Calculated properties

r²SCAN+rVV10 predicts that Tl2PdBrCl3 in Amm2 has a shear modulus of 9.2 GPa, a Young's modulus of 23.8 GPa, a Poisson ratio of 0.29, a density of 5.47 g/cm³, a hydrostatic bulk modulus of 19.1 GPa and a universal anisotropy index of 0.35. r²SCAN gives Sr2MgIrO6 in I4/m an energy above hull of 0.0 meV/atom, a cohesive energy of 5.27 eV/atom, a density of 6.62 g/cm³ and a formation energy with spin-orbit coupling of -2.330 eV/atom. r²SCAN predicts that Ba₃Ag₉Ga₂ in Immm, no. 71 has a field gradient Vzz (Ga) of 4.52 ×10²¹ V/m², a field gradient's asymmetry (Ga) of 0.92, a quadrupole coupling size (Ga) of 18.7 MHz and a highest NQR line (Ga) of 10.6 MHz. r²SCAN+rVV10 predicts that VSbO₂F₆ in P1̄, no. 2 has a gap slope with pressure of -95.8 meV/GPa, a calculated gap slope with log volume of 1.54 eV, a calculated least direct gap slope with log volume of 1.37 eV and a hydrostatic bulk modulus of 16.1 GPa. r²SCAN predicts that the 119Sn Mössbauer parameters of BaSrMg₂Sn₂ in P3̄m1, no. 164 has an isomer shift against CaSnO3 or SnO2 (Sn) of 1.80 mm/s, a quadrupole splitting (Sn) of -0.03 mm/s, a field gradient Vzz (Sn) of 0.36 ×10²¹ V/m² and a field gradient's asymmetry (Sn) of 0.00. r²SCAN predicts that the (011) surface of CeRu2B2 in Fddd has a surface energy of 2.02 J/m². HSE06 predicts that Zn vacancy in MgZn2S3 in Imm2 (remark: further charges may be stable) has a transition level above valence band (+2/0) of 0.86 eV, a transition level below conduction band (+2/0) of 2.83 eV, a transition level above valence band (0/-2) of 1.32 eV and a transition level below conduction band (0/-2) of 2.37 eV. r²SCAN gives defect chalcopyrite cobalt thiogallate (remark: without scattering by spins) a lattice thermal conductivity along a at 300 K by the Boltzmann equation in r2SCAN of 15.35 W/(m K), a lattice thermal conductivity along b at 300 K by the Boltzmann equation in r2SCAN of 15.35 W/(m K), a lattice thermal conductivity along c at 300 K by the Boltzmann equation in r2SCAN of 19.90 W/(m K), a mean lattice thermal conductivity with one isotope of each element at 300 K by the Boltzmann equation in r2SCAN of 17.16 W/(m K) and a lattice thermal conductivity in its best direction at 300 K by the Boltzmann equation in r2SCAN of 19.90 W/(m K). HSE06 + SOC gives Ti₂InC MAX phase a undoped carriers of each sign (300 K) of 1e+22 per cm³, a undoped carriers of each sign (600 K) of 1e+22 per cm³ and a undoped carriers of each sign (900 K) of 1e+22 per cm³. r²SCAN predicts that CoRuRh2 in Pmmm has a plasma frequency of 5.15 eV, a rms Fermi velocity of 3.64 ×10⁵ m/s, a resistivity times mean free path of 7.39 ×10⁻¹⁶ Ω m², a lowest plasma frequency of 3.96 eV, a highest plasma frequency of 6.66 eV and a resistivity times mean free path along best axis of 4.87 ×10⁻¹⁶ Ω m². HSE06+D3 gives rhodium monosilicide in P2₁/c, no. 14 a formation energy of -1.14 eV per atom. When RhSi (P213) is measured, the formation enthalpy is -122.17 kJ/mol. PBEsol gives Hf₅Si₃N in P6₃/mcm, no. 193 a formation energy of -1.12 eV per atom. r²SCAN+rVV10 shifted to the HSE06 gap gives C6H15NO2 in P-1 a refractive index at long wavelengths of 1.53, an electronic permittivity of 2.34, a refractive index at 589 nm of 1.54, a birefringence at long wavelengths of 0.081, a birefringence at 589 nm of 0.086 and a Abbe number of 69. r²SCAN gives Pd2Pt3Cu in C2/c a field gradient Vzz (Pd) of 1.42 ×10²¹ V/m², a field gradient's asymmetry (Pd) of 0.65, a quadrupole coupling size (Pd) of 22.7 MHz, a highest NQR line (Pd) of 6.36 MHz, a field gradient Vzz (Cu) of 0.52 ×10²¹ V/m² and a field gradient's asymmetry (Cu) of 0.88. r²SCAN gives TiMn₂Pt₃ in Cmmm, no. 65 a mean Bader charge (Ti) of 1.49 e, a mean Bader charge (Mn) of 0.90 e and a mean Bader charge (Pt) of -1.10 e. HSE06 predicts that BaZrMoN₄ in P2₁/m, no. 11 has a calculated band gap of 2.65 eV. r²SCAN+U predicts that BaMnIrO₆ in P312, no. 149 (at 600 K) has a frequency below which heat is carried (50%) of 60 cm-1 and a frequency below which heat is carried (90%) of 212 cm-1. r²SCAN+rVV10 predicts that CsNaLu₂Te₄ in R3̄m, no. 166 has a calculated band gap of 1.50 eV. r²SCAN gives Pd₂Sc₂O₇ in Fd3̄m, no. 227 (at 600 K) a lattice thermal conductivity of 6.0 W/(m K), an isotopically pure lattice thermal conductivity of 6.1 W/(m K), a lattice thermal conductivity in 100 nm grains of 3.9 W/(m K), a lattice thermal diffusivity of 1.7 mm²/s, an isochoric heat capacity of 3.53 MJ/(m³ K) and a heat capacity weighted anharmonic linewidth percent of frequency of 4.7. Boltzmann equation in PET-MAD, on a structure that the potential relaxed and DFT didn't predicts that CaBe2As2 in P-3m1 (temperature: 300, grain: 50) has a mean lattice thermal conductivity at 300 K by the Boltzmann equation in a learned potential of 24.17 W/(m K), a lattice thermal conductivity in its best direction at 300 K by the Boltzmann equation in a learned potential of 28.71 W/(m K), a lattice thermal conductivity in its worst direction at 300 K by the Boltzmann equation in a learned potential of 15.10 W/(m K), a ratio of the best direction's lattice thermal conductivity to the worst's at 300 K by the Boltzmann equation in a learned potential of 1.90, a mean lattice thermal conductivity with one isotope of each element at 300 K by the Boltzmann equation in a learned potential of 24.49 W/(m K) and a mean width of the phonons, as a share of their frequency, at 300 K by the Boltzmann equation in a learned potential of 0.65 %. r²SCAN + SOC predicts that HgP₂ in R3m, no. 160 (remark: The undoped crystal's own electrons and holes change the coefficient by 10 μV/K or more up to 10¹⁸ per cm³ at 600 K and up to 10¹⁹ at 900 K, and the second set's often at heavier doping and lower temperature too. Those values, of which some even have their sign reversed, hang on the gap, and on giving electrons and holes the same relaxation time. r2SCAN usually makes a gap too narrow. HSE06 gives these bands a gap of 0.66 eV) has a undoped Seebeck coefficient (a, 600 K) of -208 μV/K, a undoped Seebeck coefficient (a, 900 K) of -118 μV/K, a undoped Seebeck coefficient (c, 600 K) of -397 μV/K and a undoped Seebeck coefficient (c, 900 K) of -180 μV/K. r²SCAN gives Ni₆CuB₂ in Immm, no. 71 a reflectance (450 nm) of 59 %, a reflectance (550 nm) of 61 %, a reflectance (633 nm) of 64 % and a reflectance (650 nm) of 64 %. SevenNet-0 (machine-learned potential) gives HoSb2O4Cl in P4/mmm (remark: without LO-TO splitting) a highest zone-center phonon of 537 cm⁻¹. HSE06 predicts that V_O in garnet-type Ca₃In₂Si₃O₁₂ (remark: further charges may be stable) has a transition level above valence band (+2/0) of 3.37 eV and a transition level below conduction band (+2/0) of 2.29 eV. r²SCAN gives CsBrF₂ in R3̄m, no. 166 a lowest optical phonon at the zone centre (negative if imaginary) of 51.81 cm⁻¹. HSE06 gives Fe₂AlMoO₆ in R3, no. 146 a volume of 10.0 Å³ per atom. r²SCAN gives NaPaN₂ in R3̄m, no. 166 a calculated least direct gap of 2.78 eV and a calculated band gap with spin-orbit coupling of 1.93 eV. r²SCAN gives Sr₂Pt₄Zn₃Si in P4̄m2, no. 115 a shear modulus of 25.8 GPa, a Young's modulus of 71.6 GPa, a Poisson ratio of 0.39, a density of 10.2 g/cm³, a hydrostatic bulk modulus of 104 GPa and a universal anisotropy index of 0.82. RPBE gives Bi₃Se₄ in R3̄m, no. 166 (remark: on (0001)) a double layer's capacitance in RPBE of 12.5 μF/cm² and a potential of zero charge in RPBE of -0.36 V. r²SCAN predicts that BaCe₂O₄(001) in Pnma, no. 62 (remark: on (001), next to Ba and O) has a barrier to splitting adsorbed H2 in r2SCAN of 0.55 eV, a barrier to splitting gaseous H2 in r2SCAN of 0.47 eV, an energy of H2's fragments side by side in r2SCAN of 0.15 eV and a transition-state energy for splitting H2 in r2SCAN of 0.47 eV. r²SCAN+rVV10 predicts that C₆H₇N₅O₄S in P1̄, no. 2 has a bulk modulus of 22 GPa. r²SCAN+U gives CaFeV(P2O7)2 in P1 (remark: Some of its fitted couplings may be false, so none of these values can be relied on) a Curie Weiss temperature of -11 K.